With HSE06, we obtain for Cu2ZnPbS4 [I-42m] a unit cell volume (16 atoms) of 332.7 Å³ and a volume per atom of 20.80 Å³.